First-principles data

ordered Mg1.5Zn3.5Ga (#166); r²SCAN; modulus of rigidity: 16.6 GPa; elastic modulus (E): 46.2 GPa; Poisson's ratio ν: 0.39; ρ_calc: 5.62 g/cm³; incompressibility K: 70.4 GPa; universal anisotropy index (5G_V/GR + KV/KR − 6): 1.6
Sr6Y2Al4O15 (#13); r²SCAN; modulus of rigidity: 59 GPa; elastic modulus (E): 148 GPa